Calculated properties

compound	space group	functional	result
V2CrRh	P4/mmm	DFT (r2SCAN)	unit cell volume 53.88 Å³; number of formula units Z 1
Ba$_3$Ni	Cmmm	DFT (r2SCAN)	unit cell volume 394.8 Å³; number of formula units Z 2
In$_2$GaSb$_3$	P3m1	PET-OMAD-S (machine-learned potential)	conventional cell volume (Z = 1) 195.4 Å³; volume per atom 32.56 Å³
HfPd$_2$Si$_2$	I4/mmm	DFT (r2SCAN)	cell volume (Z = 2) 156.0 Å³; volume per atom 15.60 Å³